First-principles data

At the r2SCAN meta-GGA level, Sc10Si3As3 (P-62m) shows a shear elastic modulus of 70.8 GPa, a modulus of elasticity in tension of 170 GPa, a transverse contraction ratio of 0.20, a volumetric mass density of 4.04 g/cm3, an incompressibility K of 93.1 GPa and a universal anisotropy of 0.06. At the r2SCAN meta-GGA level, FeRh4ZnGa2 (P4/mmm) shows an EFG tensor eigenvalue Vzz for Fe of 1.15 ×10²¹ V/m², a Fe-site field-gradient asymmetry parameter of 0.00, an EFG tensor eigenvalue Vzz for Rh of 1.46 ×10²¹ V/m², a Rh-site field-gradient asymmetry parameter of 0.26, an EFG tensor eigenvalue Vzz for Zn of -0.10 ×10²¹ V/m² and a Zn-site field-gradient asymmetry parameter of 0.00.